We ran r2SCAN+rVV10 on Yb2MnSe4 [Fd-3m] and found that its states at Fermi level with spin-orbit coupling is 0.74 per eV per atom.
When CaLa2Au [Cmcm] is calculated with r2SCAN, the states at Fermi level with spin-orbit coupling is 0.96 per eV per atom.
When HfSnSe4 [P2/m] is calculated with r2SCAN+rVV10, the states at Fermi level with spin-orbit coupling is 0.14 per eV per atom.
We ran r2SCAN on hexagonal Nb₂Fe₃Pt intermetallic [P6₃/mmc, no. 194] and found that its states at Fermi level with spin-orbit coupling is 1.09 per eV per atom and its cohesive energy with spin-orbit coupling is 5.48 eV/atom.
We ran r2SCAN+U on Bi2Fe2O7 [Fd-3m] and found that its states at Fermi level with spin-orbit coupling is 0.40 per eV per atom.
We ran r2SCAN on Cu2TiSn [P63/mmc] and found that its states at Fermi level with spin-orbit coupling is 0.32 per eV per atom.
When tetragonal Ca₂RhAu intermetallic [P4/mmm, no. 123] is calculated with r2SCAN, the states at Fermi level with spin-orbit coupling is 0.26 per eV per atom.
When tetragonal Ni₄PtCu₄ intermetallic [I4/mmm, no. 139] is calculated with r2SCAN, the states at Fermi level with spin-orbit coupling is 0.84 per eV per atom and the cohesive energy with spin-orbit coupling is 4.32 eV/atom.
When cubic VWCr₂ intermetallic [Fm-3m, no. 225] is calculated with r2SCAN, the states at Fermi level with spin-orbit coupling is 0.51 per eV per atom and the cohesive energy with spin-orbit coupling is 4.75 eV/atom.
We ran r2SCAN+rVV10 on CaIrSn [P4/nmm] and found that its states at Fermi level with spin-orbit coupling is 0.47 per eV per atom.
When RbScInTe3 [P21/m] is calculated with r2SCAN+rVV10, the states at Fermi level with spin-orbit coupling is 0.25 per eV per atom.
When Pt2CuB2 [I4/mmm] is calculated with r2SCAN, the states at Fermi level with spin-orbit coupling is 0.18 per eV per atom and the cohesive energy with spin-orbit coupling is 5.46 eV/atom.
When tetragonal Ba₂Pt₃AuZn₄ intermetallic [P-4m2, no. 115] is calculated with r2SCAN, the states at Fermi level with spin-orbit coupling is 0.31 per eV per atom.
We ran r2SCAN on orthorhombic RhCu₆Au₂ intermetallic [Amm2, no. 38] and found that its states at Fermi level with spin-orbit coupling is 0.35 per eV per atom.
When orthorhombic MgIr₆Ga₅ intermetallic [Cmmm, no. 65] is calculated with r2SCAN, the states at Fermi level with spin-orbit coupling is 0.12 per eV per atom.
When monoclinic bismuth manganese fluoride (Bi₂MnF₁₁) [C2/c, no. 15] is calculated with r2SCAN+U, the states at Fermi level with spin-orbit coupling is 0.12 per eV per atom.